DFT results

1. AgIn2AsTe2 (Cc, no. 9): r2SCAN with independent particles and HSE06's gap, at long wavelengths static birefringence Δn (IPA) 0.064, index of refraction n(λ → ∞) at the independent-particle level 3.19